Simulation summary

crystal  method  remark  result
DyCl₃ (001) [Cmcm] on top of Li₃TaO₄ (001) [C2/c]  r²SCAN+rVV10  -  interfacial work of separation 0.203 J m-2; shortest interatomic distance across the interface 2.94 Å; potential step due to the interface dipole -0.268 eV
YPO₄ (100) [I4₁/amd] on top of SnO₂ (101) [P4₂/mnm], lattice match 2  r²SCAN+rVV10  -  interfacial work of separation 0.591 J m-2; shortest interatomic distance across the interface 2.16 Å; potential step due to the interface dipole -0.327 eV
HoHg (111) [Pm3̄m] on top of MnPS₃ (001) [C2/m]  r²SCAN+rVV10  this method failed a lab check: work of separation  interfacial work of separation 1.31 J m-2
AlSb (110) [F4̄3m] on top of GeTe (100) [Fm3̄m]  r²SCAN+rVV10  -  interfacial work of separation 0.66 J m-2; shortest interatomic distance across the interface 2.69 Å; potential step due to the interface dipole 0.33 eV